compound  space group  case  theory  result
γ-Zn3(PO4)2  -  temperature: 300  r2SCAN meta-GGA  κL along the highest-κ direction at room temperature (r2SCAN, BTE) 1.74 W/m·K; direction-averaged phonon thermal conductivity of the isotopically pure crystal at room temperature from the Boltzmann transport equation with r2SCAN 1.38 W/m·K; four-phonon (4ph) share of scattering among the phonons responsible for heat transport at room temperature from the Peierls–Boltzmann equation in r2SCAN 22.0 %; thermal-conductivity-weighted median phonon mean free path at room temperature from r2SCAN BTE calculations 5.8 nm; κph,a (300 K, r2SCAN BTE) 1.44 W/m·K; lattice thermal conductivity along the b axis at room temperature (BTE, r2SCAN) 0.99 W/m·K
B3 BeSe  -  -  r2SCAN meta-GGA  κL along the highest-κ direction at room temperature (r2SCAN, BTE) 100.19 W/m·K
Hf3SnO8  P2  -  r2SCAN meta-GGA  κL along the highest-κ direction at room temperature (r2SCAN, BTE) 13.13 W/m·K